Calculated properties

We ran r2SCAN on Sr2Mg4Zn3Ga (P-4m2) and found that its states at the Fermi level is 0.59 per eV per atom.
We ran r²SCAN+rVV10 on La5YP6 (C2/m) and found that its states at the Fermi level is 0.024 per eV per atom.
We ran r2SCAN on Tm₅Zr₃Ni₁₆As₁₂ (P-62m, no. 189) and found that its states at the Fermi level is 0.49 per eV per atom.
When Ba₃Sc₂Cr₂As₂O₅ (I4/mmm, no. 139) is calculated with r2SCAN, the states at the Fermi level is 0.32 per eV per atom.
We ran r2SCAN on YMg₂Au₈ (C2/m, no. 12) and found that its states at the Fermi level is 0.26 per eV per atom.
When CaPd5Sb2 (Immm) is calculated with r2SCAN, the states at the Fermi level is 0.60 per eV per atom.
We ran r2SCAN on PtSi (P4/nmm) and found that its states at the Fermi level is 0.12 per eV per atom.
We ran r²SCAN+rVV10 on Tl4UTe5 (I4/m) and found that its states at the Fermi level is 0.45 per eV per atom.
When Zr₂Ir₉Zn (P4/mmm, no. 123) is calculated with r2SCAN, the states at the Fermi level is 0.83 per eV per atom.
When Nb₃Fe₇CoAl (P3m1, no. 156) is calculated with r2SCAN, the states at the Fermi level is 0.72 per eV per atom.
When Sc₃Zr₃FeSb₂ (P-62m, no. 189) is calculated with r2SCAN, the states at the Fermi level is 0.66 per eV per atom.
When La₃Mg₂Co (Cmmm, no. 65) is calculated with r2SCAN, the states at the Fermi level is 0.92 per eV per atom.
We ran r2SCAN on YScCo₂Ge₂ (P-3m1, no. 164) and found that its states at the Fermi level is 0.36 per eV per atom.
When Zr₇Bi (Fm-3m, no. 225) is calculated with r2SCAN, the states at the Fermi level is 1.28 per eV per atom.
When Ni₂Ru₂Rh (C2/m, no. 12) is calculated with r2SCAN, the states at the Fermi level is 1.06 per eV per atom.
We ran r2SCAN on Hf₅Ge₃ (P6₃/mcm, no. 193) and found that its states at the Fermi level is 0.37 per eV per atom.
When BaMg₆Sn₄ (P-6m2, no. 187) is calculated with r2SCAN, the states at the Fermi level is 0.23 per eV per atom.
We ran r2SCAN on Ba₃LaIn₄ (P4/mmm, no. 123) and found that its states at the Fermi level is 0.44 per eV per atom.
We ran r2SCAN on U₂MnC₃ (Immm, no. 71) and found that its states at the Fermi level is 0.57 per eV per atom.
We ran r2SCAN on Ca2TiTaN4 (P2/m) and found that its states at the Fermi level is 0.23 per eV per atom.
We ran r2SCAN on Ag₂Au₄Zn₃ (C2/m, no. 12) and found that its states at the Fermi level is 0.22 per eV per atom.
When Sr₂LaCu₉ (R-3m, no. 166) is calculated with r2SCAN, the states at the Fermi level is 0.54 per eV per atom.
When Ti2SeS3 (Pm) is calculated with r²SCAN+rVV10, the states at the Fermi level is 0.054 per eV per atom.
When Ba3LaPt2O9 (C2/c) is calculated with r2SCAN, the states at the Fermi level is 0.40 per eV per atom.